{"compound": "Pd6PbSe2", "space_group": "I4mm", "method": "r2SCAN", "cell volume V (18 atoms) [Å³]": 327.2}
{"compound": "Cu", "method": "optB86b-vdW", "unit cell volume (4 atoms) [Å³]": 46.74}
{"compound": "Ga8Te2Se3S3", "space_group": "P3m1", "method": "PBE+D3(BJ)", "conventional cell volume [Å³]": 395.3, "number of formula units Z": 1}
{"compound": "MnY4N5", "space_group": "Cmcm", "method": "r2SCAN", "volume of the unit cell [Å³]": 570.8, "number of formula units Z": 4}